Computed values

We ran r²SCANh on MgCd2TeO6 (R3) and found that its total magnetic moment is 0.00 μB/formula unit. We ran DFT (r2SCAN) on BaScF (C2/c) (remark: the magnetic order is undecided) and found that its total magnetic moment is 0.84 μB/formula unit.